Calculated properties

- Nb₅Mo₃ (P4/mmm, tetragonal), (1 1 0) facet, 6.8 Å film: SevenNet-0 (machine-learned potential) surface energy σ 2.55 J m⁻²
- Bi3VO7 (P-1): r2SCAN stiffness matrix element C11 56.8 GPa, stiffness matrix element C12 13.2 GPa, stiffness matrix element C13 27.9 GPa, stiffness matrix element C22 64.6 GPa, stiffness matrix element C23 27.7 GPa, stiffness matrix element C33 107 GPa
- Ca2Y2Al4O11 (Cm), (20-1) surface: r2SCAN surface energy σ 1.29 J m⁻²
- Ba₃CrSn₂O₉ (C2/m, monoclinic): HSE06 maximum magnitude of the atomic-sphere moment μ(Cr) 1.73 Bohr magnetons